1. LaTiP2O8 in C2, Cl substituting for O (site 4 of 4), 1 in 32: hybrid DFT (HSE06) (remark: doubtful) calculated largest spacing between adjacent energy levels near the Fermi level 2.143 eV